DFT results

crystal, space group, method, result
In, #225, DFT-PBE, conventional cell volume (4 atoms) 108.4 Å³
intermetallic CaIn3, #221, MS2, conventional cell volume 101.1 Å³; number of formula units Z 1
barium palladium uranium oxide (Ba2PdUO6), #225, r2SCAN+U, conventional cell volume 620.4 Å³; number of formula units Z 4
Ni8Li, I4/mmm, r2SCAN+rVV10, volume of the conventional unit cell (Z = 2) 187.8 Å³